r²SCAN predicts that intermetallic Ca5Pd2Pt (space group #140) has an electrons outside the atoms per formula unit of 0.05.
r²SCAN+rVV10 predicts that Rb4OCl (space group #15) has an electrons outside the atoms per formula unit of 0.08.
r²SCAN predicts that Sc6RhCu2 (space group Immm) has an electrons outside the atoms per formula unit of 0.56.
r²SCAN predicts that Sc12FeAl3 (space group Cmmm) has an electrons outside the atoms per formula unit of 1.58.
r²SCAN predicts that intermetallic Sr2Ca (space group #8) has an electrons outside the atoms per formula unit of 0.11.
r²SCAN+rVV10 predicts that Ba8Pt3S (barium platinum sulfide) (space group #166) has an electrons outside the atoms per formula unit of 0.19.
r²SCAN gives intermetallic Sc6Mg5Al (space group #65) an electrons outside the atoms per formula unit of 0.39.
r²SCAN predicts that Sm-type Li has an electrons outside the atoms per formula unit of 0.83.
r²SCAN gives YSc4Zr (space group Amm2) an electrons outside the atoms per formula unit of 0.37.
r²SCAN gives Ca3Ni6Ge2 (calcium nickel germanide) (space group #229) an electrons outside the atoms per formula unit of 0.20.
r²SCAN gives intermetallic Sc5Bi3 (space group #62) an electrons outside the atoms per formula unit of 0.26.
r²SCAN gives Ca5Si2As (space group #140) an electrons outside the atoms per formula unit of 0.36.
r²SCAN gives Mg14SnSi (magnesium tin silicide) (space group #187) an electrons outside the atoms per formula unit of 8.10.
r²SCAN predicts that intermetallic Sc12Cu6In (space group #204) has an electrons outside the atoms per formula unit of 0.91.
r²SCAN gives Ba5Ga2Sb (space group I4/mcm) an electrons outside the atoms per formula unit of 0.10.
r²SCAN gives Y3Mg3C (space group Fd-3m) an electrons outside the atoms per formula unit of 0.03.
r²SCAN predicts that intermetallic La23Mg4Rh7 (space group #186) has an electrons outside the atoms per formula unit of 0.07.
r²SCAN+rVV10 gives Sr5Sb3 (space group P63/mcm) an electrons outside the atoms per formula unit of 0.33.
r²SCAN gives intermetallic Mg6In2Ga (space group #12) an electrons outside the atoms per formula unit of 0.05.
r²SCAN gives intermetallic Sc2Mg (space group #139) an electrons outside the atoms per formula unit of 0.49.
r²SCAN gives intermetallic Y4Zn (space group #12) an electrons outside the atoms per formula unit of 0.19.
r²SCAN predicts that Sr2Mg2Zn15 (space group R-3m) has an electrons outside the atoms per formula unit of 0.08.
r²SCAN predicts that Ba5Ag2Ga (space group I4/mcm) has an electrons outside the atoms per formula unit of 0.05.
r²SCAN predicts that Y2Mg17 (space group R-3m) has an electrons outside the atoms per formula unit of 13.86.